Computed values

We ran DFT (r2SCAN) on Ag3BiSe4 (space group C2/m) and found that its volume of the conventional unit cell is 372.3 Å³ and its number of atoms in the cell is 16. We ran BEEF-vdW on Ca2MgNi2 (space group Immm) and found that its volume of the conventional unit cell is 216.6 Å³, its number of formula units Z is 2 and its volume per atom is 21.66 Å³. When BaAu3Cu2 (space group P6/mmm) is calculated with MACE-MPA-0 (machine-learned potential), the volume of the conventional unit cell (6 atoms) is 124.3 Å³. When Ge2Pd6Si (space group P-6) is calculated with SevenNet-l3i5 (machine-learned potential), the volume of the conventional unit cell is 137.4 Å³ and the number of atoms in the cell is 9. When O6Sr2TiZr (space group P4mm) is calculated with rigid-ion Morse (force field) (remark: doubtful), the volume of the conventional unit cell (10 atoms) is 133.1 Å³. We ran DFT (r2SCAN) on IrMg31O72TiV15 (space group P3) and found that its volume of the conventional unit cell is 1193 Å³, its number of formula units Z is 1 and its volume per atom is 9.940 Å³. When Mn3CoNi2Sb3 (space group P3m1) is calculated with DFT (r2SCAN), the volume of the conventional unit cell is 151.7 Å³ and the number of formula units Z is 1. When SSe3Zr2 (space group P-1) is calculated with rev-vdW-DF2, the volume of the conventional unit cell is 304.1 Å³ and the number of formula units Z is 2. We ran MACE-MPA-0 (machine-learned potential) on As2NiO6 (space group P-31m) and found that its volume of the conventional unit cell (9 atoms) is 92.39 Å³ and its volume per atom is 10.27 Å³. When BaBi2Hf (space group R-3m) is calculated with DFT (LDA), the volume of the conventional unit cell (hexagonal axes, Z = 3) is 383.0 Å³. We ran rVV10 on hcp argon (remark: doubtful: two programs disagree under rVV10) and found that its volume of the conventional unit cell (2 atoms) is 69.25 Å³. When BGaNP (space group P-6m2) is calculated with PBE+D3(BJ), the volume of the conventional unit cell is 59.51 Å³ and the number of atoms in the cell is 4. When N15Y13 (space group P4/mmm) is calculated with DFT (r2SCAN), the volume of the conventional unit cell (28 atoms) is 425.6 Å³. When FrLi3S2 (space group C2/m) is calculated with DFT (r2SCAN), the volume of the conventional unit cell is 541.0 Å³, the number of atoms in the cell is 24 and the volume per atom is 22.54 Å³. We ran DFT (r2SCAN) on As4Ca2HfTi (space group P2/m) and found that its volume of the conventional unit cell is 176.1 Å³ and its number of formula units Z is 1. When InAuO (space group Cmme) is calculated with DFT (r2SCAN), the volume of the conventional unit cell is 244.6 Å³, the number of formula units Z is 4 and the volume per atom is 20.38 Å³. We ran r²SCAN+SOC on CuAl2-type NiTa2 and found that its volume of the conventional unit cell (12 atoms) is 185.2 Å³. We ran r²SCAN+rVV10 on Cu2CdGeTe3Se (space group Cm) and found that its volume of the conventional unit cell is 428.8 Å³ and its number of atoms in the cell is 16. We ran r²SCAN+U on HNa2O2V (space group C2/m) and found that its volume of the conventional unit cell (Z = 2) is 131.6 Å³. We ran PET-OMat-S (machine-learned potential) on PdPtRhTi (space group P-1) and found that its volume of the conventional unit cell (4 atoms) is 59.38 Å³. We ran DFT (r2SCAN) on AlB2-type BaGa2 and found that its volume of the conventional unit cell (Z = 1) is 86.61 Å³. When Cd2HgS2Se (space group Imm2) is calculated with DFT-PBEsol, the volume of the conventional unit cell is 313.7 Å³ and the number of atoms in the cell is 12. When CoNi (space group P2/m) is calculated with DFT-PBEsol, the volume of the conventional unit cell is 82.87 Å³ and the number of formula units Z is 4. When TaSnS4 (space group P-6m2) is calculated with optB88-vdW, the volume of the conventional unit cell is 128.0 Å³ and the number of formula units Z is 1. We ran revTPSS on half-Heusler MgPdSb (space group F-43m) and found that its volume of the conventional unit cell (12 atoms) is 247.2 Å³. We ran MACE-MPA-0 (machine-learned potential) on AuIn4 (space group Ccce) and found that its volume of the conventional unit cell (Z = 4) is 513.4 Å³. When Au2Ca5N4 (space group P4/ncc) is calculated with DFT (r2SCAN), the volume of the conventional unit cell (44 atoms) is 825.4 Å³. We ran DFT-PBEsol on AuBi2Ca (space group I4/mmm) and found that its volume of the conventional unit cell is 413.6 Å³ and its number of formula units Z is 4. When Br6KNa2Y (space group R3) is calculated with r²SCAN+rVV10, the volume of the conventional unit cell (hexagonal axes, 30 atoms) is 964.5 Å³ and the volume per atom is 32.15 Å³. When CuLa2S5Sb (space group Ima2) is calculated with PET-OMat-S (machine-learned potential), the volume of the conventional unit cell (36 atoms) is 780.0 Å³. When Ge (germanium) (space group P-6m2) is calculated with DFT (r2SCAN), the volume of the conventional unit cell is 344.2 Å³ and the number of atoms in the cell is 15. We ran DFT (r2SCAN) on MgO4S4Zn7 (space group Cm) and found that its volume of the conventional unit cell (32 atoms) is 492.9 Å³.